First-principles data

AgMnF6 (space group P-1) by HSE06 (remark: the magnetic order is undecided) → magnetic moment 2.0 μB/formula unit
tetragonal Th<sub>5</sub>O<sub>8</sub>Se<sub>2</sub> (space group I4/mmm, tetragonal) by r2SCAN → total magnetic moment 0.00 μB/formula unit
tetragonal SrZn<sub>3</sub>ZrN<sub>4</sub> (space group P4<sub>2</sub>/m, tetragonal) by r2SCAN → magnetic moment 0.00 μB per formula unit
orthorhombic HfTiV<sub>2</sub>O<sub>8</sub> (space group C222, orthorhombic) by PBEsol (remark: another spin order may be lower) → total spin moment 1.95 μB/formula unit
monoclinic RbFeTe<sub>2</sub> (space group C2/c, monoclinic) by HSE06 → net magnetic moment 0.00 μB per formula unit
hexagonal TiPdGe (space group P-62m, hexagonal) by r2SCAN → total magnetic moment per formula unit 0.00 Bohr magnetons
HoRu2Sn2 (space group I4/mmm) by r2SCAN (remark: another spin order may be lower) → total moment μ<sub>tot</sub> 3.57 μB per formula unit
cubic Fe<sub>3</sub>Ga (space group Pm-3n, cubic) by PBEsol → net moment per formula unit 6.36 μB
rhombohedral Ti<sub>2</sub>AgC (space group R-3m, rhombohedral) by r2SCAN → total magnetic moment per formula unit 0.00 Bohr magnetons
LiRuP (space group P4/nmm) by r2SCAN → net magnetic moment 0.00 μB per formula unit
cubic MnNi<sub>3</sub> (space group Pm-3m, cubic) by LDA → net magnetic moment 4.11 μB per formula unit
monoclinic Sr<sub>2</sub>PH (space group P2<sub>1</sub>/c, monoclinic) by r2SCAN+rVV10 → net moment per formula unit 0.00 μB